| Crystal | Symmetry | Case | Functional | BEEF-vdW energy relative to the mixture of competing phases [meV per atom] |
|---|---|---|---|---|
| Na2BeO2 | Ibam | compare: mixture | BEEF-vdW against the same mixture relaxed again | 6 |